Simulation summary

At the r²SCAN-L level, BaCaAg2Te2F2 (P4mm) shows a conventional cell volume of 184.1 Å³, a number of formula units Z of 1 and a volume per atom of 23.01 Å³. At the DFT (r2SCAN) level, monoclinic Ag1 Ca2 Pt1 (P2_1/m, monoclinic) shows a conventional cell volume (8 atoms) of 194.7 Å³. At the DFT (r2SCAN) level, orthorhombic Bi1 H1 K2 (Pnma, orthorhombic) shows a conventional cell volume (16 atoms) of 538.2 Å³. At the DFT (r2SCAN) level, trigonal Ba1 Ga2 H2 (P-3m1, trigonal) shows a conventional cell volume (Z = 1) of 87.47 Å³ and a volume per atom of 17.49 Å³. At the r²SCANh level, cubic Ba2 Nb1 O6 Tl1 (Fm-3m, cubic) shows a conventional cell volume (Z = 4) of 593.6 Å³ and a volume per atom of 14.84 Å³. At the r²SCAN+rVV10 level, monoclinic C7H2BrCl2N (P2_1/c, monoclinic) shows a conventional cell volume (52 atoms) of 785.2 Å³ and a volume per atom of 15.10 Å³. According to hybrid DFT (HSE06), Zn3Al5 (R-3m) has a conventional cell volume (hexagonal axes, Z = 3) of 384.4 Å³ and a volume per atom of 16.02 Å³. At the r²SCAN+U level, monoclinic ferric titanate (Fe2TiO5) (Pc, monoclinic) shows a conventional cell volume of 331.8 Å³ and a number of formula units Z of 4. At the DFT (PBEsol) level, hexagonal Al1 N3 Nb2 (P-6m2, hexagonal) shows a conventional cell volume (Z = 2) of 118.8 Å³. At the PET-OMat-S (machine-learned potential) level, trigonal Cd3 Mg3 S5 Se1 (P3m1, trigonal) shows a conventional cell volume of 302.6 Å³, a number of formula units Z of 1 and a volume per atom of 25.21 Å³. At the r²SCAN+D3(BJ) level, monoclinic Hf1 Si6 Ta1 Zr1 (P2, monoclinic) shows a conventional cell volume (9 atoms) of 138.1 Å³. At the DFT (PBEsol) level, orthorhombic Cu1 Rb1 S3 Th1 (Cmcm, orthorhombic) shows a conventional cell volume (24 atoms) of 611.0 Å³.